First-principles data

| Formula | Space group | Functional | Remark | Result |
|---|---|---|---|---|
| chalcopyrite beryllium silicon nitride | - | DFT (PBEsol) | - | unit-cell volume 133.4 Å³; number of atoms in the cell 16 |
| Zn4InGaO7 | P63/mmc | DFT (r2SCAN) | - | unit-cell volume (Z = 2) 307.9 Å³; volume per atom 11.84 Å³ |
| Fe3Al2Si3 | P-1 | r2SCAN+rVV10 | - | unit-cell volume 190.2 Å³; number of formula units Z 2; volume per atom 11.89 Å³ |
| Ta2NbWAl12 | Pmmm | DFT (PBEsol) | - | unit-cell volume (Z = 1) 246.5 Å³; volume per atom 15.41 Å³ |
| Lu2Pt | Pnma | DFT (r2SCAN) | - | unit-cell volume 278.5 Å³; number of formula units Z 4 |
| BaAu2BP | I4mm | r2SCAN+D3(BJ)-ATM | - | unit-cell volume 225.4 Å³; number of atoms in the cell 10 |
| K2OsMoO6 | P4/mmm | DFT (r2SCAN) | - | unit-cell volume (10 atoms) 118.6 Å³ |
| Sc8Ge4TeSe3 | R-3m | PET-OMat-S (machine-learned potential) | - | unit-cell volume (hexagonal axes) 1041 Å³; number of atoms in the cell 48 |
| GeS2 | Pnma | DFT (r2SCAN) | - | unit-cell volume 289.7 Å³; number of atoms in the cell 12 |
| NiFe2ZnN | P4/mmm | DFT (PBEsol) | - | unit-cell volume 51.56 Å³; number of atoms in the cell 5 |
| Al5P4As | Imm2 | DFT (PBE) | - | unit-cell volume 427.5 Å³; number of formula units Z 2 |
| Sc3Zr3MnTe2 | P-62m | DFT (r2SCAN) | - | unit-cell volume (9 atoms) 200.7 Å³ |
| CdZn2O3 | I4/mmm | DFT (PBEsol) | - | unit-cell volume 131.6 Å³; number of atoms in the cell 12 |
| TlAsO3 | P-31c | r2SCAN+rVV10 | - | unit-cell volume 311.0 Å³; number of formula units Z 4 |
| potassium hypochromate (K3CrO4) | Fmm2 | r2SCAN+U | - | unit-cell volume 551.7 Å³; number of atoms in the cell 32 |
| rhodonite (MnSiO3) | P-1 | r2SCAN+U | - | unit-cell volume 582.5 Å³; number of formula units Z 10; volume per atom 11.65 Å³ |
| SrCaCu2 | Fm-3m | DFT-LDA | - | unit-cell volume 353.7 Å³; number of atoms in the cell 16 |
| ZrTi3S6O2 | Amm2 | DFT (PBEsol) | - | unit-cell volume (24 atoms) 413.7 Å³ |
| V4W4Sn | Imm2 | DFT (PBEsol) | - | unit-cell volume 270.1 Å³; number of atoms in the cell 18; volume per atom 15.01 Å³ |
| YIrAl5 | P4/mmm | DFT (r2SCAN) | - | unit-cell volume 126.5 Å³; number of atoms in the cell 7 |
| SnGeO4 | Cmmm | DFT (PBE) | - | unit-cell volume 135.9 Å³; number of formula units Z 2 |
| BaScSn | P4/nmm | SevenNet-l3i5 (machine-learned potential) | doubtful: it relaxed to a cell whose proportions differ from the given one's by over 8% | unit-cell volume (Z = 2) 208.7 Å³ |
| CdZnHg2SeTe3 | Cm | N12 | - | unit-cell volume 508.4 Å³; number of formula units Z 2 |
| silicon diselenide (SiSe2) | P3121 | DFT (PBE) | - | unit-cell volume 238.6 Å³; number of atoms in the cell 9 |